{"formula": "orthorhombic AgZnGaSe₃", "sg": "C222₁", "xc": "r2SCAN+rVV10", "net magnetisation per formula unit [Bohr magnetons]": 0.00}
{"formula": "tetragonal VAu₈", "sg": "I4/mmm", "xc": "GGA-PBEsol", "remark": "not the ground state", "net magnetisation per formula unit [Bohr magnetons]": 2.88}
{"formula": "spinel CdCr₂Se₄", "xc": "r2SCAN+D4", "net magnetisation per formula unit [Bohr magnetons]": 6.00}
{"formula": "rhombohedral Ni₃Pd₂", "sg": "R3̄m", "xc": "r2SCAN meta-GGA", "remark": "the magnetic order is undecided", "net magnetisation per formula unit [Bohr magnetons]": 3.12}